{"formula": "Tl4CaCdO8", "sg": "R3m", "xc": "r2SCAN", "interband contribution to ε_2 at 3 eV": 2.5, "interband contribution to ε_2 at 5 eV": 2.5}
{"formula": "HfCo4Ru", "sg": "F-43m", "xc": "r2SCAN", "interband contribution to ε_2 at 0.5 eV": 96, "interband contribution to ε_2 at 0.75 eV": 92, "interband contribution to ε_2 at 1 eV": 55, "interband contribution to ε_2 at 1.25 eV": 38, "interband contribution to ε_2 at 1.5 eV": 37, "interband contribution to ε_2 at 2 eV": 23}
{"formula": "HfNi4Pd", "sg": "F-43m", "xc": "r2SCAN", "interband contribution to ε_2 at 0.5 eV": 93, "interband contribution to ε_2 at 0.75 eV": 74, "interband contribution to ε_2 at 1 eV": 62, "interband contribution to ε_2 at 1.25 eV": 50, "interband contribution to ε_2 at 1.5 eV": 36, "interband contribution to ε_2 at 2 eV": 21}
{"formula": "In4SnBi", "sg": "Pmmn", "xc": "r2SCAN", "interband contribution to ε_2 at 0.5 eV": 171, "interband contribution to ε_2 at 0.75 eV": 115, "interband contribution to ε_2 at 1 eV": 89, "interband contribution to ε_2 at 1.25 eV": 59, "interband contribution to ε_2 at 1.5 eV": 44, "interband contribution to ε_2 at 2 eV": 21}
{"formula": "CaPt2ZnAl", "sg": "I-4m2", "xc": "r2SCAN", "interband contribution to ε_2 at 0.5 eV": 58, "interband contribution to ε_2 at 0.75 eV": 33, "interband contribution to ε_2 at 1 eV": 27, "interband contribution to ε_2 at 1.25 eV": 28, "interband contribution to ε_2 at 1.5 eV": 17, "interband contribution to ε_2 at 2 eV": 15}
{"formula": "Th4Si3S", "sg": "I4/mmm", "xc": "r2SCAN", "interband contribution to ε_2 at 0.5 eV": 42, "interband contribution to ε_2 at 0.75 eV": 12, "interband contribution to ε_2 at 1 eV": 8.3, "interband contribution to ε_2 at 1.25 eV": 9.6, "interband contribution to ε_2 at 1.5 eV": 14, "interband contribution to ε_2 at 2 eV": 15}
{"formula": "Rh6Zn5Si", "sg": "Immm", "xc": "r2SCAN", "interband contribution to ε_2 at 0.5 eV": 31, "interband contribution to ε_2 at 0.75 eV": 20, "interband contribution to ε_2 at 1 eV": 16, "interband contribution to ε_2 at 1.25 eV": 13, "interband contribution to ε_2 at 1.5 eV": 13, "interband contribution to ε_2 at 2 eV": 15}
{"formula": "ScPtAl5", "sg": "P4/mmm", "xc": "r2SCAN", "interband contribution to ε_2 at 0.5 eV": 14, "interband contribution to ε_2 at 0.75 eV": 15, "interband contribution to ε_2 at 1 eV": 16, "interband contribution to ε_2 at 1.25 eV": 22, "interband contribution to ε_2 at 1.5 eV": 23, "interband contribution to ε_2 at 2 eV": 24}
{"formula": "La2HfPt4Si3", "sg": "P-4m2", "xc": "r2SCAN", "interband contribution to ε_2 at 0.5 eV": 78, "interband contribution to ε_2 at 0.75 eV": 45, "interband contribution to ε_2 at 1 eV": 24, "interband contribution to ε_2 at 1.25 eV": 15, "interband contribution to ε_2 at 1.5 eV": 14, "interband contribution to ε_2 at 2 eV": 15}
{"formula": "LiEu2IrO6", "sg": "P21/c", "xc": "r2SCAN", "interband contribution to ε_2 at 1 eV": 6.3, "interband contribution to ε_2 at 1.25 eV": 4.3, "interband contribution to ε_2 at 2 eV": 1.8}
{"formula": "Mg9AgIn2", "sg": "P4/mmm", "xc": "r2SCAN", "interband contribution to ε_2 at 0.5 eV": 137, "interband contribution to ε_2 at 0.75 eV": 65, "interband contribution to ε_2 at 1 eV": 49, "interband contribution to ε_2 at 1.25 eV": 42, "interband contribution to ε_2 at 1.5 eV": 36, "interband contribution to ε_2 at 2 eV": 12}
{"formula": "Sc2NbC2", "sg": "C2/c", "xc": "r2SCAN", "interband contribution to ε_2 at 0.5 eV": 34, "interband contribution to ε_2 at 0.75 eV": 34, "interband contribution to ε_2 at 1 eV": 25, "interband contribution to ε_2 at 1.25 eV": 17, "interband contribution to ε_2 at 1.5 eV": 13, "interband contribution to ε_2 at 2 eV": 9.8}
{"formula": "CaPt6B4", "sg": "P-3m1", "xc": "r2SCAN", "interband contribution to ε_2 at 3 eV": 9.4, "interband contribution to ε_2 at 5 eV": 7.1}
{"formula": "YTiIr", "sg": "P4/nmm", "xc": "r2SCAN", "interband contribution to ε_2 at 3 eV": 15, "interband contribution to ε_2 at 5 eV": 12}
{"formula": "Ba3CuAu3", "sg": "Imm2", "xc": "r2SCAN", "interband contribution to ε_2 at 0.5 eV": 35, "interband contribution to ε_2 at 0.75 eV": 21, "interband contribution to ε_2 at 1 eV": 18, "interband contribution to ε_2 at 1.25 eV": 21, "interband contribution to ε_2 at 1.5 eV": 20, "interband contribution to ε_2 at 2 eV": 11}
{"formula": "Ba2NiCu3Si2", "sg": "P3m1", "xc": "r2SCAN", "interband contribution to ε_2 at 0.5 eV": 28, "interband contribution to ε_2 at 0.75 eV": 23, "interband contribution to ε_2 at 1 eV": 24, "interband contribution to ε_2 at 1.25 eV": 18, "interband contribution to ε_2 at 1.5 eV": 15, "interband contribution to ε_2 at 2 eV": 9.5}